DFT results

| compound | symmetry | functional | remark | result |
|---|---|---|---|---|
| SrAlGeH | P3m1 | DFT-r2SCAN | - | magnetic moment per formula unit 0.00 μB |
| CdTlAs | P4/nmm | DFT-PBE | - | magnetic moment 0.00 μB per formula unit |
| HoCoSi | Pnma | revTPSS | 4f moments left out | net moment 0.00 μB/formula unit |
| LuSI | Pmmn | r2SCAN+rVV10 | - | net moment per formula unit 0.00 μB |
| MnSiB | Pmn21 | DFT-PBE | - | magnetic moment per formula unit 0.00 μB |
| Sc2HfN2 | R-3m | DFT-r2SCAN | - | magnetic moment 0.00 μB per formula unit |
| Y3Pt7Al2 | R-3m | DFT-PBE | - | magnetic moment 0.00 μB/formula unit |
| Zn2Be2Se3S | C2 | DFT-r2SCAN | - | magnetic moment per formula unit 0.00 μB |